First-principles data

MgIn<sub>4</sub>Bi<sub>2</sub> (space group Cmmm, #65) / r²SCAN+rVV10 / g(E<sub>F</sub>) 0.47 per eV per atom
AgCdAsTe<sub>3</sub> (space group Cc, #9) / r²SCAN+rVV10 / calculated energy gap 0.95 eV
La4YGa5 (space group P4/mmm) / DFT-r2SCAN / V<sub>zz</sub>(Y) 2.99 ×10²¹ V/m² / quadrupole asymmetry parameter for yttrium 0.00
bismuth (space group I4/mmm, #139) / DFT-r2SCAN (remark: doubtful: it relaxed to a cell whose proportions differ from the given one's by over 8%) / D(E) averaged from about 0.2 eV below to about 0.2 eV above E<sub>F</sub> 0.652 states/eV per atom / average Fermi velocity 13.59 10⁵ m/s
Rb<sub>4</sub>ThO<sub>4</sub> (space group C2/m, #12) / DFT-r2SCAN / calculated SOC-corrected minimum direct gap 1.61 eV
FrLuTe<sub>2</sub> (space group P6<sub>3</sub>/mmc, #194) / DFT-HSE06 / lowest ω<sub>opt</sub>(Γ) (< 0 if imaginary) 24.10 1/cm
RaSeF (space group C2/m, #12) / r²SCAN+rVV10 / energy above hull (E<sub>hull</sub>) 0.0 meV per atom / atomisation energy per atom 4.62 eV/atom / mass per unit volume 6.90 g/cm3 / E<sub>form</sub> (SOC) -2.859 eV/atom
V<sub>4</sub>O<sub>5</sub>F<sub>7</sub> (space group P1, #1) / r²SCAN+U / d<sub>NN</sub>(V–O) 1.63 Å / d<sub>NN</sub>(V–F) 1.90 Å
(01-18) ordered Hg<sub>0.5</sub>Cd<sub>0.5</sub>Te surface (space group R3m, #160), terminated by CdTe (out of HgCdTe<sub>2</sub>), with HgCdTe<sub>2</sub> beneath, from the bulk band edges / DFT-HSE06 / surface ionization energy 5.66 eV
Hf<sub>2</sub>MnRh (space group P4/mmm, #123) / DFT-r2SCAN / ⟨q<sub>Bader</sub>⟩(Hf) 1.40 e / ⟨q<sub>Bader</sub>⟩(Mn) -0.92 e / ⟨q<sub>Bader</sub>⟩(Rh) -1.88 e
(131) tri-α-PbO2-type zinc tantalate surface / DFT-r2SCAN / E<sub>surf</sub> 1.09 J/m²
SrMg<sub>3</sub>Ga<sub>2</sub> (space group C2/m, #12) / DFT-r2SCAN / interband part of Im ε(ω) at a photon energy of 3 eV 13 / interband part of Im ε(ω) at a photon energy of 5 eV 2.9